Calculated properties

formula, space group, method, result
RbMnNpO6, P312, r2SCAN, volume of the conventional unit cell (9 atoms) 149.9 Å³
TaW2, P63/mmc, PET-OMat-S (machine-learned potential), volume of the conventional unit cell 210.7 Å³; number of formula units Z 4